melt-quenched amorphous Si₆₂N₃₈ (at.%, mass density 2.332 g cm⁻³)
functional: r²SCAN+rVV10
remark: a learned potential made the glass
Cahill-Pohl minimum thermal conductivity at 300 K: 1.3 W/(m K)
high-temperature limit of the Cahill-Pohl minimum thermal conductivity: 1.6 W/(m K)
speed of sound (longitudinal): 8.49 km s⁻¹
transverse sound speed c_T: 5.17 km s⁻¹

melt-quenched amorphous Si₁₇Te₈₃ (at.%)
functional: r²SCAN+rVV10
remark: a learned potential made the glass; its conductivities tend to be high
Cahill-Pohl minimum thermal conductivity at 300 K: 0.22 W/(m K)
high-temperature limit of the Cahill-Pohl minimum thermal conductivity: 0.22 W/(m K)
speed of sound (longitudinal): 2.11 km s⁻¹
transverse sound speed c_T: 1.13 km s⁻¹

amorphous Hf73Lu27 oxide
functional: r²SCAN+rVV10
remark: a learned potential made the glass
Cahill-Pohl minimum thermal conductivity at 300 K: 0.86 W/(m K)
high-temperature limit of the Cahill-Pohl minimum thermal conductivity: 0.94 W/(m K)
speed of sound (longitudinal): 4.50 km s⁻¹
transverse sound speed c_T: 2.39 km s⁻¹

amorphous As27Ge27S26Se20
functional: r²SCAN+rVV10
remark: a learned potential made the glass; its conductivities tend to be high
Cahill-Pohl minimum thermal conductivity at 300 K: 0.36 W/(m K)
high-temperature limit of the Cahill-Pohl minimum thermal conductivity: 0.37 W/(m K)
speed of sound (longitudinal): 2.80 km s⁻¹
transverse sound speed c_T: 1.56 km s⁻¹